{"formula": "Nb1 Rh6 V1", "sg": "P4/mmm", "xc": "r2SCAN+SOC", "atomic volume [Å³ per atom]": 14}
{"formula": "Al3 Co4 Mo1", "sg": "P4/mmm", "xc": "SevenNet-0 (machine-learned potential)", "atomic volume [Å³ per atom]": 12}
{"formula": "Pd6Cu5P", "sg": "Immm", "xc": "r2SCAN", "atomic volume [Å³ per atom]": 13}
{"formula": "ordered Cd0.5Zn0.5", "sg": "Pm-3m", "xc": "PBEsol", "atomic volume [Å³ per atom]": 18}